1. KMnMo2O8 (space group P-1): r²SCAN+U mean Bader atomic volume of potassium 20.3 Å³, mean Bader atomic volume of manganese 7.8 Å³, mean Bader atomic volume of molybdenum 11.2 Å³, mean Bader atomic volume of oxygen 17.5 Å³
2. olivine-type GdNaGeO$_{4}$: r²SCAN mean Bader atomic volume of sodium 8.4 Å³, mean Bader atomic volume of gadolinium 15.3 Å³, mean Bader atomic volume of germanium 8.1 Å³, mean Bader atomic volume of oxygen 17.0 Å³
3. C$_{15}$H$_{10}$N$_{2}$OS (space group #2): r²SCAN+rVV10 mean Bader atomic volume of carbon 10.2 Å³, mean Bader atomic volume of hydrogen 6.4 Å³, mean Bader atomic volume of oxygen 13.9 Å³, mean Bader atomic volume of nitrogen 19.3 Å³, mean Bader atomic volume of sulfur 25.4 Å³
4. Cu3SbTe4 (space group Pmn21): r²SCAN+rVV10 mean Bader atomic volume of copper 16.7 Å³, mean Bader atomic volume of antimony 29.5 Å³, mean Bader atomic volume of tellurium 34.8 Å³
5. Tc$_{2}$RbCsO$_{8}$ (space group #166): r²SCAN mean Bader atomic volume of cesium 36.8 Å³, mean Bader atomic volume of rubidium 24.9 Å³, mean Bader atomic volume of technetium 11.2 Å³, mean Bader atomic volume of oxygen 19.1 Å³
6. In$_{2}$Ni$_{9}$Y (space group #127): r²SCAN mean Bader atomic volume of yttrium 14.5 Å³, mean Bader atomic volume of nickel 12.6 Å³, mean Bader atomic volume of indium 16.3 Å³
7. Ag5Se2S (space group Imm2): r²SCAN mean Bader atomic volume of silver 20.2 Å³, mean Bader atomic volume of selenium 25.7 Å³, mean Bader atomic volume of sulfur 22.9 Å³
8. Ga$_{4}$AgCu$_{3}$Sr$_{2}$ (space group #115): r²SCAN mean Bader atomic volume of strontium 18.5 Å³, mean Bader atomic volume of copper 18.5 Å³, mean Bader atomic volume of silver 22.2 Å³, mean Bader atomic volume of gallium 19.9 Å³
9. ZnBaOTe (space group #63): r²SCAN+rVV10 mean Bader atomic volume of barium 25.5 Å³, mean Bader atomic volume of zinc 12.8 Å³, mean Bader atomic volume of oxygen 15.3 Å³, mean Bader atomic volume of tellurium 38.9 Å³
10. Au$_{6}$Ag$_{5}$Mn (space group #71): r²SCAN mean Bader atomic volume of manganese 11.4 Å³, mean Bader atomic volume of silver 15.9 Å³, mean Bader atomic volume of gold 19.3 Å³
11. BiCa$_{2}$K$_{3}$O$_{6}$ (space group #12): r²SCAN mean Bader atomic volume of potassium 18.4 Å³, mean Bader atomic volume of calcium 12.0 Å³, mean Bader atomic volume of bismuth 13.3 Å³, mean Bader atomic volume of oxygen 16.1 Å³
12. AlAu$_{12}$Ag$_{3}$ (space group #123): r²SCAN mean Bader atomic volume of silver 15.2 Å³, mean Bader atomic volume of gold 18.5 Å³, mean Bader atomic volume of aluminum 8.0 Å³
13. AlCrB$_{4}$ (space group #71): r²SCAN mean Bader atomic volume of chromium 8.7 Å³, mean Bader atomic volume of aluminum 3.8 Å³, mean Bader atomic volume of boron 9.0 Å³
14. MnMg$_{3}$O$_{4}$ (space group #139): r²SCAN+U mean Bader atomic volume of magnesium 4.6 Å³, mean Bader atomic volume of manganese 9.1 Å³, mean Bader atomic volume of oxygen 13.9 Å³
15. PbF2 (space group Fm-3m): r²SCAN mean Bader atomic volume of lead 21.0 Å³, mean Bader atomic volume of fluorine 15.1 Å³
16. Mo$_{5}$C$_{2}$ (space group #15): r²SCAN mean Bader atomic volume of molybdenum 14.4 Å³, mean Bader atomic volume of carbon 9.2 Å³
17. Rh$_{7}$La$_{4}$As$_{6}$ (space group #229): r²SCAN mean Bader atomic volume of lanthanum 19.2 Å³, mean Bader atomic volume of rhodium 18.1 Å³, mean Bader atomic volume of arsenic 19.5 Å³
18. La3NSe3 (space group C2/m): r²SCAN+rVV10 mean Bader atomic volume of lanthanum 22.3 Å³, mean Bader atomic volume of nitrogen 16.2 Å³, mean Bader atomic volume of selenium 35.8 Å³
19. Ni$_{3}$Si$_{2}$ (space group #62): r²SCAN mean Bader atomic volume of nickel 11.1 Å³, mean Bader atomic volume of silicon 12.2 Å³
20. YInB$_{2}$O$_{6}$ (space group #148): r²SCAN mean Bader atomic volume of yttrium 12.5 Å³, mean Bader atomic volume of indium 11.4 Å³, mean Bader atomic volume of boron 1.6 Å³, mean Bader atomic volume of oxygen 14.1 Å³
21. In$_{4}$ScSrO$_{8}$ (space group #160): r²SCAN mean Bader atomic volume of strontium 18.3 Å³, mean Bader atomic volume of scandium 8.7 Å³, mean Bader atomic volume of indium 14.2 Å³, mean Bader atomic volume of oxygen 14.9 Å³
22. Rb7O2BrCl2 (space group Imm2): r²SCAN+rVV10 mean Bader atomic volume of rubidium 29.8 Å³, mean Bader atomic volume of oxygen 25.2 Å³, mean Bader atomic volume of bromine 46.3 Å³, mean Bader atomic volume of chlorine 39.7 Å³
23. CaC2O4 (space group Pmna): r²SCAN mean Bader atomic volume of calcium 12.1 Å³, mean Bader atomic volume of carbon 5.2 Å³, mean Bader atomic volume of oxygen 17.2 Å³
24. Sn$_{3}$Pt$_{12}$Fe (space group #123): r²SCAN mean Bader atomic volume of iron 9.6 Å³, mean Bader atomic volume of platinum 17.0 Å³, mean Bader atomic volume of tin 13.5 Å³